Crystal & Symmetry & Method & Remark & Result \\
\hline
SrTe (strontium monotelluride) & R3m & PET-MAD-S 1.6 (machine-learned potential) & - & unit cell volume (hexagonal axes) 454.2 Å³; number of formula units Z 6 \\
InRh2NiC & P4/mmm & HSE06 & - & cell volume V 63.71 Å³; number of atoms in the cell 5 \\
Al$_2$In$_3$AsSb$_4$ & I$\bar{4}$m2 & PBEsol & - & unit cell volume 617.2 Å³; number of atoms in the cell 20 \\
Na2Ca2ThO5 & C2/m & r2SCAN & - & volume of the unit cell 289.4 Å³; number of formula units Z 2 \\
NiUSi & Pnma & r2SCAN & - & conventional cell volume 202.7 Å³; number of formula units Z 4; volume per atom 16.89 Å³ \\
AuNb$_3$ & Pm$\bar{3}$n & PET-MAD-S 1.6 (machine-learned potential) & - & volume of the conventional unit cell 142.6 Å³; number of atoms in the cell 8 \\
cubic Laves phase Pd$_2$Ca & - & PBEsol & - & volume of the conventional unit cell 440.2 Å³; number of formula units Z 8 \\
AlNbO$_4$ (aluminum orthoniobate) & P$\bar{4}$m2 & LAK & - & volume of the unit cell (6 atoms) 60.38 Å³; volume per atom 10.06 Å³ \\
TiTl$_4$O$_4$ & P$\bar{1}$ & r2SCAN & - & conventional cell volume 429.8 Å³; number of atoms in the cell 18 \\
La3Th & Pmmm & r2SCAN & - & unit-cell volume (Z = 1) 141.4 Å³ \\
SrTa$_2$O$_6$ (strontium metatantalate) & P$\bar{3}$1m & r2SCAN & - & volume of the unit cell 129.8 Å³; number of formula units Z 1; volume per atom 14.42 Å³ \\
Pt$_2$FeCr & Pmm2 & PBEsol & not the ground state; doubtful & unit cell volume 52.71 Å³; number of formula units Z 1 \\
Na5V3F14 & Cccm & r2SCAN+U & - & unit-cell volume (Z = 4) 1099 Å³ \\
Ga2AsCl & Pmn21 & PBEsol & - & conventional cell volume (8 atoms) 208.0 Å³ \\
Ga (elemental gallium) & R$\bar{3}$m & r2SCAN & - & unit cell volume (hexagonal axes, 36 atoms) 780.3 Å³ \\
NpTe & Pm-3m & MS1 & - & volume of the unit cell 50.75 Å³; number of atoms in the cell 2; volume per atom 25.38 Å³ \\
AuIr$_3$Y$_4$ & P4/mmm & PET-OMat-S (machine-learned potential) & - & unit cell volume 167.4 Å³; number of atoms in the cell 8; volume per atom 20.93 Å³ \\
CuC2NH2I & P-1 & PBEsol+D3 & - & unit cell volume (Z = 2) 196.8 Å³; volume per atom 14.06 Å³ \\
antiperovskite PbCa$_3$O & Pm$\bar{3}$m & SevenNet-l3i5 (machine-learned potential) & - & conventional cell volume 116.3 Å³; number of atoms in the cell 5 \\
Bi$_2$SnTe$_4$ & R$\bar{3}$m & LDA & - & cell volume V (hexagonal axes, Z = 3) 681.1 Å³ \\
Zn$_5$CdS$_4$TeSe & Cm & MACE-MPA-0+D3(BJ) (machine-learned potential) & - & unit cell volume 531.1 Å³; number of formula units Z 2 \\
Cr$_5$Ba$_5$O$_{14}$ & P$\bar{3}$m1 & r2SCAN & - & unit-cell volume 340.6 Å³; number of formula units Z 1; volume per atom 14.19 Å³ \\
AlGaB$_2$N$_4$ & Cm & PET-OMAD-S+D3(BJ) (machine-learned potential) & - & conventional cell volume (16 atoms) 130.3 Å³ \\
TaCaN$_2$ & R$\bar{3}$m & r2SCAN & - & unit cell volume (hexagonal axes, Z = 3) 144.2 Å³; volume per atom 12.01 Å³ \\
Ni$_2$FePt$_2$Si$_2$ & C2/m & SevenNet-0 (machine-learned potential) & - & unit-cell volume (Z = 2) 178.5 Å³ \\
ZrTiO$_4$ (zirconium titanate) & P2/c & PET-OMat-S (machine-learned potential) & - & volume of the conventional unit cell (12 atoms) 157.8 Å³ \\
K$_6$AsBi & P$\bar{6}$m2 & PBEsol & - & volume of the unit cell 322.8 Å³; number of formula units Z 1 \\
ThAg$_2$K$_2$S$_4$ & C2/m & PBEsol & - & unit-cell volume (18 atoms) 436.7 Å³ \\
ZrCo2As2 & P4/nmm & MACE-MPA-0 (machine-learned potential) & - & unit cell volume 146.9 Å³; number of atoms in the cell 10 \\
Pr$_4$O$_4$S$_3$ & Amm2 & HSE06 & - & unit cell volume (22 atoms) 427.9 Å³ \\
NiCr$_3$S$_6$O$_{24}$ & R3 & r2SCAN & - & volume of the conventional unit cell (hexagonal axes) 1260 Å³; number of formula units Z 3; volume per atom 12.35 Å³ \\
InCd$_2$SbO$_6$ & R3 & r2SCAN & - & cell volume V (hexagonal axes) 390.3 Å³; number of formula units Z 3 \\